Computed values

formula  symmetry  system  functional  remark  result
CsNbN2  Fd-3m  holes  HSE06 + SOC  -  S (600 K, doping 1e+18 cm⁻³) 702 μV K⁻¹; S (600 K, doping 1e+19 cm⁻³) 503 μV K⁻¹; S (600 K, doping 1e+20 cm⁻³) 305 μV K⁻¹; S (600 K, doping 1e+21 cm⁻³) 110 μV K⁻¹
orthorhombic TaCu₃Te₂S₂  Cmm2  -  r²SCAN  -  phonon cutoff frequency 413 cm^-1; highest LO phonon frequency at Γ 413 cm^-1; first moment of the normalized phonon density of states 166 cm^-1; Debye temperature from the first moment of the phonon density of states 318 K; maximum phonon gap width Δω_max 142 cm^-1; zero-point vibrational energy 30.8 meV atom⁻¹
Mn2Al3Si3O11(OH)3  P21/m  -  optB88-vdW  in its own antiferromagnetic order  net magnetic moment μ 0.00 μB per atom
triclinic Ga₂BaGeS₆  P1  for T = 300 K  r²SCAN  -  intragranular κ_lat along the a axis (grain size 100 nm) 0.75 W/m·K; b-axis lattice thermal conductivity of a single 100 nm grain 0.78 W/m·K; c-axis lattice thermal conductivity of a single 100 nm grain 0.72 W/m·K
rhombohedral HfAg₃Y₃Te₈  R3̄m  -  r2SCAN+rVV10  -  elastic stiffness constant C11 84.1 GPa; elastic stiffness constant C12 29.9 GPa; elastic stiffness constant C13 34.0 GPa; elastic stiffness constant C33 65.2 GPa; elastic stiffness constant C44 9.9 GPa; elastic stiffness constant C14 -3.1 GPa
(112)-oriented tetragonal Nd₅NaSe₈ surface  I4̄  -  r2SCAN+rVV10  -  surface energy γ 0.81 J/m^2
tetragonal Co₃Ni₂Ag  P4/mmm  -  HSE  -  frequency of the lowest Γ-point optical mode (negative values denote imaginary frequencies) 69.38 cm^-1
monoclinic Bi₄PaLaCa₂  P2/m  -  r2SCAN+rVV10  -  atomic volume 33.8 Å^3/atom
orthorhombic GaCu₅La₆  Cmmm  -  r²SCAN  -  abs. cross section per particle volume (small sphere in water, 400–700 nm) 21 μm²/μm³; abs. cross section per particle volume (small sphere in water, 700–1350 nm) 6.3 μm²/μm³
monoclinic Zn₂Ca₂Ge  C2/m  -  r²SCAN  -  Zn 3d electron count per atom (filled states) 10; occupied Zn 3d band center relative to the Fermi level -7.50 eV; Ge 4s electron count per atom (filled states) 1.8; occupied Ge 4s band center relative to the Fermi level -8.50 eV; Ge 4p electron count per atom (filled states) 4.3; occupied Ge 4p band center relative to the Fermi level -2.40 eV
Ba(BF4)F  P21/m  -  r²SCAN  -  E_form -3.65 eV/atom
orthorhombic Ga₄Y  Imma  -  r²SCAN  -  average volume of yttrium atoms by Bader partitioning 16.0 Å^3; average volume of gallium atoms by Bader partitioning 19.4 Å^3